First-principles data

compound	space group	method	C44 [GPa]	C55 [GPa]	C66 [GPa]	C15 [GPa]	C25 [GPa]	C35 [GPa]
Zn2MnTe3	Cc	r2SCAN+rVV10 and PBEsol+U	16.7	17.0	21.4	6.6	-6.0	0.2